{"formula": "orthorhombic Rh-Cu-Ga compound Rh4CuGa3", "sg": "Pmmm", "xc": "r²SCAN", "CIE 1976 lightness": 77, "colour parameter a*": 2, "b*": 2, "C*ab": 3}
{"formula": "tetragonal Y-Mg-Au compound Y4Mg3Au", "sg": "P4/mmm", "xc": "r²SCAN", "CIE 1976 lightness": 77, "colour parameter a*": 1, "b*": 3, "C*ab": 3}